{"compound": "crystalline NiRe in contact with amorphous Al2O3, with 4.5 O/nm² at the interface", "method": "r2SCAN", "remark": "a learned potential made the glass; this method failed its lab check", "effective work function [eV]": 5.305}
{"compound": "largely disordered Sc in contact with amorphous ZrO2, with 7 O/nm² at the interface", "method": "r2SCAN", "remark": "a learned potential made the glass; this method failed its lab check", "effective work function [eV]": 3.288}
{"compound": "Os3Ta in contact with amorphous ZrO2", "method": "r2SCAN", "remark": "a learned potential made the glass; this method failed a lab check: effective work function on HfO₂", "effective work function [eV]": 4.27}
{"compound": "crystalline Ta3Hf in contact with amorphous ZrO2, with 4.5 O/nm² at the interface", "method": "r2SCAN", "remark": "a learned potential made the glass; this method failed its lab check", "effective work function [eV]": 3.675}
{"compound": "largely disordered Ti3Ni in contact with amorphous HfO2, with 7 O/nm² at the interface", "method": "r2SCAN", "remark": "a learned potential made the glass; this method failed its lab check", "effective work function [eV]": 3.521}
{"compound": "crystalline W3Pd on amorphous ZrO2 with 2 O/nm² between them", "method": "r2SCAN", "remark": "a learned potential made the glass; this method failed its lab check", "effective work function [eV]": 4.134}
{"compound": "largely disordered Tl3Ru in contact with amorphous Al2O3, with 7 O/nm² at the interface", "method": "r2SCAN", "remark": "a learned potential made the glass; this method failed its lab check", "effective work function [eV]": 5.385}
{"compound": "Pt3Si in contact with amorphous HfO2", "method": "r2SCAN", "remark": "a learned potential made the glass; this method failed a lab check: effective work function on HfO₂", "effective work function [eV]": 4.826}
{"compound": "largely disordered La3Ru in contact with amorphous ZrO2, with 2 O/nm² at the interface", "method": "r2SCAN", "remark": "a learned potential made the glass; this method failed its lab check", "effective work function [eV]": 3.558}
{"compound": "crystalline Ir3Ru in contact with amorphous Al2O3, with 7 O/nm² at the interface", "method": "r2SCAN", "remark": "a learned potential made the glass; this method failed its lab check", "effective work function [eV]": 6.512}
{"compound": "crystalline TaTc on amorphous HfO2 with 4.5 O/nm² between them", "method": "r2SCAN", "remark": "a learned potential made the glass; this method failed its lab check", "effective work function [eV]": 4.120}
{"compound": "largely disordered W3Ba in contact with amorphous Al2O3, with 7 O/nm² at the interface", "method": "r2SCAN", "remark": "a learned potential made the glass; this method failed its lab check", "effective work function [eV]": 2.970}
{"compound": "crystalline AlOs in contact with amorphous HfO2, with 7 O/nm² at the interface", "method": "r2SCAN", "remark": "a learned potential made the glass; this method failed its lab check", "effective work function [eV]": 4.230}
{"compound": "PtTa in contact with amorphous Al2O3", "method": "r2SCAN", "remark": "a learned potential made the glass; this method failed a lab check: effective work function on HfO₂", "effective work function [eV]": 4.30}
{"compound": "Pt3Au on amorphous SiO2", "method": "r2SCAN", "remark": "a learned potential made the glass", "effective work function [eV]": 5.11, "work function of the parted electrode [eV]": 5.41, "unrelaxed work of separation [J/m²]": 0.333}
{"compound": "CaRu in contact with amorphous Al2O3", "method": "r2SCAN", "remark": "a learned potential made the glass; this method failed a lab check: effective work function on HfO₂", "effective work function [eV]": 3.29}
{"compound": "Mg3Ti in contact with amorphous HfO2", "method": "r2SCAN", "remark": "a learned potential made the glass; this method failed a lab check: effective work function on HfO₂", "effective work function [eV]": 3.380}
{"compound": "largely disordered AuTl on amorphous HfO2 with 7 O/nm² between them", "method": "r2SCAN", "remark": "a learned potential made the glass; this method failed its lab check", "effective work function [eV]": 5.881}
{"compound": "Ni3Mo on amorphous SiO2", "method": "r2SCAN", "remark": "a learned potential made the glass", "effective work function [eV]": 4.38, "work function of the parted electrode [eV]": 4.49, "unrelaxed work of separation [J/m²]": 0.749}
{"compound": "Ir3Pt in contact with amorphous HfO2", "method": "r2SCAN", "remark": "a learned potential made the glass; this method failed a lab check: effective work function on HfO₂", "effective work function [eV]": 4.903}
{"compound": "MgNb in contact with amorphous Al2O3", "method": "r2SCAN", "remark": "a learned potential made the glass; this method failed a lab check: effective work function on HfO₂", "effective work function [eV]": 3.36}
{"compound": "Zr3Os in contact with amorphous HfSiO4", "method": "r2SCAN", "remark": "a learned potential made the glass; this method failed a lab check: effective work function on HfO₂", "effective work function [eV]": 3.984}
{"compound": "CdNi on amorphous SiO2", "method": "r2SCAN", "remark": "a learned potential made the glass", "effective work function [eV]": 3.814, "work function of the parted electrode [eV]": 3.935, "unrelaxed work of separation [J/m²]": 0.078}
{"compound": "Bi3Fe in contact with amorphous SiO2", "method": "r2SCAN", "remark": "a learned potential made the glass", "effective work function [eV]": 4.025, "work function of the parted electrode [eV]": 4.046, "unrelaxed work of separation [J/m²]": 0.037}
{"compound": "largely disordered Ba3Cd in contact with amorphous ZrO2, with 4.5 O/nm² at the interface", "method": "r2SCAN", "remark": "a learned potential made the glass; this method failed its lab check", "effective work function [eV]": 3.587}
{"compound": "Ir3Pb on amorphous Al2O3", "method": "r2SCAN", "remark": "a learned potential made the glass; this method failed a lab check: effective work function on HfO₂", "effective work function [eV]": 4.457}